Computed values

1. orthorhombic lead chromate: r2SCAN+rVV10 with the gap of HSE06, with independent particles thin-film extinction coefficient (k) at λ = 248 nm 0.85, film refractive index at 248 nm 2.42
2. Y2Fe2Co15 [R-3m]: r2SCAN, with independent particles thin-film extinction coefficient (k) at λ = 248 nm 2.25, film refractive index at 248 nm 1.22
3. InCr(BO3)2 [R-3]: r2SCAN+U+rVV10 with the gap of HSE06, with independent particles thin-film extinction coefficient (k) at λ = 248 nm 0.01, film refractive index at 248 nm 2.15